DFT results

ZrTe3Se (space group Ama2) by DFT (r2SCAN) -> calculated density 5.962 g cm⁻³, mean NN distance 2.799 angstrom, lattice parameter along the a axis 7.308 angstrom, b lattice parameter 9.395 angstrom, lattice parameter c 8.974 angstrom, average Zr-site bond length (8 nearest neighbors) 2.953 angstrom
Y4Al2O9 (space group P21/c) by DFT (r2SCAN) -> calculated density 4.51 g cm⁻³, decomposition energy ΔEd (compound minus competing phases) 20 meV/atom, cohesive energy 6.98 eV/atom; vs observed: density 4.497 g/cm³ (ceramic, 99.5% dense, spark plasma sintered at 1800 C, Archimedes)
La2MgNiO6 (space group R-3) by r2SCAN+U -> calculated density 6.65 g cm⁻³, decomposition energy ΔEd (compound minus competing phases) -9 meV/atom
NiHf7O16 (space group P1), no spin by r2SCAN0 -> calculated density 9.73 g cm⁻³
Na2BaSi4 (space group Ima2) by r2SCAN+rVV10 -> calculated density 2.71 g cm⁻³, decomposition energy ΔEd (compound minus competing phases) -4 meV/atom, cohesive energy 3.63 eV/atom
Sc5Sn3P (space group P6_3/mcm) by DFT (r2SCAN) -> calculated density 5.14 g cm⁻³
PbTiH4 (space group R-3m) by DFT-PBEsol -> calculated density 6.771 g cm⁻³, mean NN distance 1.966 angstrom, lattice parameter along the a axis 3.229 angstrom, lattice parameter c 21.11 angstrom, average Pb-site bond length (8 nearest neighbors) 2.677 angstrom
LaPaO4 (space group R-3m) by DFT-PBEsol -> calculated density 8.69 g cm⁻³, decomposition energy ΔEd (compound minus competing phases) -141 meV/atom
a-Zr26.4Sc8.3O65.3 by r2SCAN+rVV10 (remark: a learned potential made the glass) -> mass density (ρ) 5.202 g cm⁻³, tensile modulus 144.071 GPa, average number of nearest neighbors per cation 6.407, average nearest-neighbor bond length 2.129 angstrom, formation energy per atom -3.698 eV/atom
LaNbO4 (space group P3121) by DFT (r2SCAN) -> calculated density 4.23 g cm⁻³, cohesive energy 6.84 eV/atom; vs observed: LaNbO4 (monoclinic, C2/c): density 5.906 g/cm³ (powder, X-ray density, XRD unit cell)
CoScGe amorphous alloy (atomic ratio Co:Sc:Ge = 74:13:13) by DFT (r2SCAN) (remark: a learned potential made the glass) -> mass density (ρ) 7.67 g cm⁻³
Ba10Gd3Y2Cu15O35 (space group Pmmm) by DFT (r2SCAN) -> calculated density 6.79 g cm⁻³, decomposition energy ΔEd (compound minus competing phases) 8 meV/atom, cohesive energy 5.10 eV/atom, electronic DOS g(EF) 0.18 per eV per atom
KNb6Se8 (space group P-3) by DFT (r2SCAN) -> calculated density 6.51 g cm⁻³, decomposition energy ΔEd (compound minus competing phases) -2 meV/atom, cohesive energy 5.06 eV/atom, electronic DOS g(EF) 0.15 per eV per atom
amorphous Ge30Se36Te34 by r2SCAN+rVV10 (remark: a learned potential made the glass) -> mass density (ρ) 4.770 g cm⁻³, tensile modulus 17.856 GPa, ⟨CN⟩ 2.617, average nearest-neighbor bond length 2.511 angstrom, formation energy per atom -0.074 eV/atom
InBO2 (space group P4_1) by DFT (r2SCAN) -> calculated density 4.30 g cm⁻³, decomposition energy ΔEd (compound minus competing phases) 76 meV/atom, cohesive energy 5.50 eV/atom
a-Zn20Ga9.2Sn6W4.8O60.1 by r2SCAN+rVV10 (remark: a learned potential made the glass) -> mass density (ρ) 6.032 g cm⁻³, tensile modulus 95.412 GPa, average number of nearest neighbors per cation 4.744, average nearest-neighbor bond length 1.968 angstrom, formation energy per atom -1.838 eV/atom